cinnabar-type HgTe / r2SCAN, of the electrons alone, at long wavelengths / index of refraction: 3.496 / optical birefringence: 0.552; vs observed: HgTe (F-43m): refractive index = 3.7